First-principles data

When Ba4PoTe3 (Pm-3m) is calculated with r2SCAN+D3(BJ), the formation energy is -2.1 eV atom⁻¹.